Computed values

r2SCAN meta-GGA gives Sn7SiO4 (C2, #5) a volume of the unit cell of 604.8 Å³ and a number of atoms in the cell of 24.